crystal & space group & theory & result \\
\hline
Pt2In3 & P-3m1 & DFT-r2SCAN & cell volume (5 atoms) 100.5 Å³ \\
chalcopyrite copper aluminum ditelluride & - & DFT-r2SCAN & cell volume (Z = 4) 438.3 Å³ \\
AuAg4 & R-3m & PET-OMAD-S (machine-learned potential) & volume of the conventional unit cell (hexagonal axes) 249.9 Å³; number of formula units Z 3; volume per atom 16.66 Å³ \\
WSe2 (tungsten diselenide) & C2/m & r2SCAN+rVV10 & unit cell volume 256.1 Å³; number of formula units Z 4 \\
RuAuZn2 & P4/mmm & DFT-r2SCAN & unit-cell volume 57.08 Å³; number of formula units Z 1; volume per atom 14.27 Å³ \\
Ca4NiAu & Pmc21 & DFT-r2SCAN & volume of the conventional unit cell (Z = 2) 365.0 Å³ \\
CdAl2SnP4 & I-42m & DFT-r2SCAN & volume of the unit cell 365.0 Å³; number of atoms in the cell 16; volume per atom 22.81 Å³ \\
Cu4SnTe4 & C2/m & r2SCAN+rVV10 & cell volume 1692 Å³; number of atoms in the cell 72; volume per atom 23.50 Å³ \\
La2ScMoO6 & P21/c & DFT-r2SCAN & volume of the unit cell 265.4 Å³; number of formula units Z 2 \\
TiAl (titanium aluminide) & P-6m2 & LAK & volume of the unit cell (2 atoms) 33.88 Å³ \\
MgFeB4 & P6/mmm & DFT-PBE & unit cell volume (Z = 1) 51.51 Å³ \\
PtWSe4 & P2/m & vdW-DF-cx & cell volume 129.6 Å³; number of atoms in the cell 6; volume per atom 21.60 Å³ \\